We ran r²SCAN on Zr5AuZn4 [P4/mmm] and found that its small-sphere absorption in water over the 400–700 nm range is 15 μm²/μm³ and its small-sphere absorption in water over the 700–1350 nm range is 5.1 μm²/μm³.
When Ag on Cd's site next to In on Cd's site in zinc-blende CdTe [F-43m] is calculated with HSE06, the pairing energy (> 0 is attractive) for Ag_Cd¹⁻ + In_Cd¹⁺ ⇌ (Ag_Cd–In_Cd)⁰ is 0.32 eV.
When HgSnSe [Cmcm] is calculated with r2SCAN+rVV10, the imaginary part of the interband dielectric function at 0.5 eV is 2.1, the imaginary part of the interband dielectric function at 0.75 eV is 7.9, the imaginary part of the interband dielectric function at 1 eV is 8.7, the imaginary part of the interband dielectric function at 1.25 eV is 11, the imaginary part of the interband dielectric function at 1.5 eV is 16 and the imaginary part of the interband dielectric function at 2 eV is 23.
When CuMnSb2Se5 [Cmc21] is calculated with r2SCAN+rVV10, the DOS at E_F is 0.33 per eV per atom.
When TiWFe4Al2 [R3m] is calculated with r²SCAN, the formation energy is -0.14 eV/atom.
When VRhIrZn [Pmm2] is calculated with r²SCAN, the computed E_gap with SO coupling is 0.00 eV.
When Zn3InAlO6 [R3m] is calculated with HSE06, the computed min. direct gap is 3.11 eV and the computed E_gap with SO coupling is 3.10 eV.
We ran r²SCAN on YPd12Bi3 [P4/mmm] and found that its L* is 83, its CIELAB a* is -1, its b* (CIELAB color) is 3 and its CIELAB chroma C* is 3.
We ran r²SCAN on CaMg3Ga4 [P4/mmm] and found that its 450 nm reflectance is 63 %, its 550 nm reflectance is 79 %, its 633 nm reflectance is 87 % and its 650 nm reflectance is 88 %.
We ran Boltzmann equation in r2SCAN+rVV10 on ZrSn2Se4 [R-3m] (remark: without scattering by electrons; metallic, and in good metals electrons carry most of the heat; the lattice part leaves out scattering by electrons, so may be too high) and found that its max/min LTC anisotropy at 300 K (DFT-r2SCAN + BTE) is 15.22, its κ_lat along the lowest-conductivity axis (T = 300 K, BTE, r²SCAN) is 0.42 W/(m·K) and its average κ_L at 300 K (BTE, r2SCAN) is 4.41 W/(m·K).
When S_Al in CaAl4S7 [Pmn2_1] (site 4b, x/a = 0.12, y/b = 0.65, z/c = 0.22) is calculated with r2SCAN with HSE06 band edges (remark: further charges may be stable), the ZPL energy for electron capture by the 0 charge state is 2.82 eV, the relaxation energy for electron capture in charge state 0 is 0.70 eV, the mean phonon energy ħω for electron capture at q = 0 is 37 meV, the HR factor S, lower limit (e⁻ capture, charge state 0) is 19.0, the classical energy barrier to non-radiative electron capture by the defect in charge state 0 is 1.59 eV and the emission peak energy for radiative electron capture in charge state 0 is 2.11 eV.
We ran HSE06+D3(BJ) on 1T-TaS2 [P-3m1] and found that its lowest zone-center optical phonon frequency (negative if imaginary) is 241.7 1/cm.
We ran r²SCAN on BiCd2SbO6 [R3] and found that its volume per atom is 13.8 Å³ per atom.
When Cd0.75Hg0.25Te (alloy, F-43m) is measured, the optical gap is 1.15 eV (film, electrodeposited as x = 0.72, annealed at 300 C with Hg loss, optical absorption). We ran DD-r2SCANH with spin-orbit coupling on HgCd3Te4 [P-43m] and found that its computed band gap E_g is 1.00 eV.
We ran PBEsol on Bi2InO4F [C2/m] and found that its formation energy is -1.56 eV/atom.
When Pd8Ag [I4/mmm] is calculated with r²SCAN, the mean atoms-in-molecules (AIM) basin volume for Pd is 15.2 Å^3 and the mean atoms-in-molecules (AIM) basin volume for Ag is 14.7 Å^3.